Calculated properties

Pt₂NiAl(1 1 2) surface (I4/mmm, tetragonal), slab: large
functional: r2SCAN
E_ad of F using r²SCAN: -0.98 eV